1. cesium iron plutonium chloride CsFePuCl$_6$ [C2]: r2SCAN+U+rVV10 shortest Fe–Cl bond length 2.46 Å, shortest Pu–Cl bond length 2.70 Å, shortest Cs–Cl bond length 3.42 Å
2. yttrium aluminum telluride Y$_6$AlTe$_5$ [C2/m]: r2SCAN+rVV10 shortest Y–Al bond length 2.88 Å, shortest Y–Te bond length 3.08 Å
3. cobalt nickel copper silicide CoNiCuSi [F$\bar{4}$3m]: r2SCAN shortest Co–Cu bond length 2.41 Å, shortest Co–Si bond length 2.41 Å, shortest Ni–Cu bond length 2.41 Å
4. triiron silicide [Immm]: r2SCAN NN Fe–Fe separation 2.44 Å, shortest Fe–Si bond length 2.46 Å
5. rubidium neptunium iodide Rb$_2$NpI$_6$ [R$\bar{3}$]: r2SCAN+rVV10 shortest Np–I bond length 2.99 Å, shortest Rb–I bond length 3.70 Å
6. calcium cobalt rhodium silicide CaCo$_2$RhSi$_2$ [Imma]: r2SCAN shortest Co–Si bond length 2.25 Å, shortest Rh–Si bond length 2.44 Å, shortest Ca–Rh bond length 3.01 Å
7. bismuth iron iridium oxide BiFeIrO$_6$ [P$\bar{3}$1c]: r2SCAN shortest Ir–O bond length 1.96 Å, shortest Fe–O bond length 2.07 Å, shortest Bi–O bond length 2.19 Å
8. TlSiF$_5$ [Imm2]: r2SCAN shortest Si–F bond length 1.61 Å, shortest Tl–F bond length 2.79 Å
9. Eu-Ru-Sn compound EuRuSn$_3$ [Pm$\bar{3}$n]: r2SCAN shortest Ru–Sn bond length 2.68 Å, shortest Eu–Sn bond length 3.40 Å
10. strontium lanthanum rhodium arsenide SrLa$_2$Rh$_4$As$_4$ [Pmmm]: r2SCAN shortest Rh–As bond length 2.40 Å, shortest La–As bond length 3.18 Å, shortest Sr–Rh bond length 3.26 Å
11. strontium tungsten nitride Sr$_3$W$_5$N$_{12}$ [Ia$\bar{3}$d]: r2SCAN shortest W–N bond length 1.87 Å, shortest Sr–N bond length 2.58 Å
12. Mg-Ni-Al compound MgNi$_3$Al$_9$ [C2/m]: r2SCAN shortest Ni–Al bond length 2.47 Å, shortest Mg–Al bond length 2.99 Å